According to DFT-r2SCAN, Nb<sub>2</sub>CF<sub>2</sub> [P-3m1] has a unit-cell volume (Z = 1) of 63.20 Å³ and a volume per atom of 12.64 Å³. At the DFT-r2SCAN level, LiNiIrSi [F-43m] shows a unit-cell volume (Z = 4) of 179.8 Å³.